DFT-r2SCAN predicts that ZnAg3Sr (P63/mmc) has a reflectance (450 nm) of 67 %, a reflectance (550 nm) of 73 %, a reflectance (633 nm) of 77 % and a reflectance (650 nm) of 77 %.